First-principles data

* V6MoCr5 (Cmmm): r2SCAN cell volume 312.7 Å³, number of atoms in the cell 24
* Ga4Al2P3N3 (Pm): PET-MAD-S 1.6 (machine-learned potential) cell volume (12 atoms) 182.7 Å³, volume per atom 15.22 Å³
* hafnium trisulfide (P2₁/m): HSE06+D3 cell volume 164.6 Å³, number of formula units Z 2
* copper antimony disulfide (R3̄m): PET-OMat-S (machine-learned potential) cell volume (hexagonal axes, Z = 3) 228.2 Å³
* TiSi₃O₈ (P2/m): rigid-ion Morse (force field) cell volume 106.1 Å³, number of formula units Z 1
* Li2RhScO4 (P-3m1): PBEsol cell volume (Z = 1) 95.55 Å³
* FrYbCuS₃ (Cmcm): r2SCAN+rVV10 cell volume 623.5 Å³, number of formula units Z 4, volume per atom 25.98 Å³
* SrAg₂Se₂ (P3̄m1): PBEsol cell volume 118.8 Å³, number of formula units Z 1, volume per atom 23.75 Å³
* PtNiSi2 (Pmn21): PBE cell volume (Z = 2) 111.2 Å³, volume per atom 13.90 Å³
* LaPdMnGe2 (F222): PBEsol cell volume 373.8 Å³, number of formula units Z 4
* CaAg₅In₇ (Imm2): r2SCAN cell volume (Z = 2) 568.1 Å³
* Li₃MgO (Pm3̄m): PBEsol cell volume (Z = 1) 67.93 Å³